PET-OMAD-S (machine-learned potential) run on HfZrNb3CN4 in Imm2, no. 44 finished: conventional cell volume = 221.8 Å³, number of formula units Z = 2
r²SCAN+rVV10 run on NiAs-type scandium monotelluride in P6_3/mmc, no. 194 finished: conventional cell volume (4 atoms) = 101.2 Å³, volume per atom = 25.31 Å³
SevenNet-l3i5 (machine-learned potential) run on Hf2Zr2P in P-3m1 finished: conventional cell volume = 110.2 Å³, number of formula units Z = 1, volume per atom = 22.04 Å³
DFT (r2SCAN) run on KScW2O8 (potassium scandium tungstate) in C2/c, no. 15 finished: conventional cell volume = 593.8 Å³, number of formula units Z = 4
DFT (r2SCAN) run on In2NbO5 in Cmm2 finished: conventional cell volume = 514.6 Å³, number of atoms in the cell = 32
DFT (PBEsol) run on Ga5N2As3 in Imm2, no. 44 finished: conventional cell volume = 347.5 Å³, number of formula units Z = 2
DFT (r2SCAN) run on ZrNi5Al4 in P4/mmm, no. 123 finished: conventional cell volume (Z = 1) = 125.7 Å³
DFT (PBEsol) run on D023 zirconium trialuminide in I4/mmm, no. 139 finished: conventional cell volume (Z = 4) = 272.8 Å³
DFT (PBEsol) run on KLiTaNbO6 in R3 finished: conventional cell volume (hexagonal axes) = 368.2 Å³, number of atoms in the cell = 30, volume per atom = 12.27 Å³
DFT (r2SCAN) run on CaTi4Sn3O12 in P4mm, no. 99 finished: conventional cell volume (20 atoms) = 266.6 Å³
r²SCAN+rVV10 run on SnPtS3Se in Pm, no. 6 finished: conventional cell volume (Z = 1) = 130.6 Å³
DFT (r2SCAN) run on Tb2InGe2 in P4/mbm, no. 127 finished: conventional cell volume (Z = 2) = 228.1 Å³
DFT (PBEsol) run on La2YIn3SeS5 in Cm finished: conventional cell volume = 647.4 Å³, number of atoms in the cell = 24
DFT (PBEsol) run on IrCoCuAl in F-43m, no. 216 finished: conventional cell volume (16 atoms) = 195.5 Å³
hybrid DFT (HSE06) run on CaSO4 (calcium sulfate) in Pmn2_1, no. 31 finished: conventional cell volume = 159.5 Å³, number of atoms in the cell = 12
DFT (PBE) run on InGa3Al2As6 in P3m1, no. 156 finished: conventional cell volume (12 atoms) = 295.3 Å³